{"formula": "CaPdP₂O₆", "sg": "R3", "xc": "MACE-MPA-0 (machine-learned potential)", "remark": "doubtful: the cell is unstable against strain in DFT", "shear modulus (Hill average) [GPa]": 8.43, "Young's modulus (Hill average) [GPa]": 22.33, "elastic constant C11 [GPa]": 66.94, "elastic constant C12 [GPa]": 26.23, "elastic constant C13 [GPa]": 6.04, "elastic constant C33 [GPa]": 20.59}
{"formula": "Nb₉Fe₂Ru", "sg": "C2/m", "xc": "PET-OMat-S (machine-learned potential)", "shear modulus (Hill average) [GPa]": 56.42, "Young's modulus (Hill average) [GPa]": 153.3, "highest zone-centre vibration of the computed cell [cm⁻¹]": 256.6, "energy of mixing from Nb3Ru and Nb3Fe in the P4/mmm structure [meV/atom]": 0.846, "Poisson's ratio (Hill average)": 0.359, "longitudinal speed of sound in a polycrystal [km/s]": 5.420}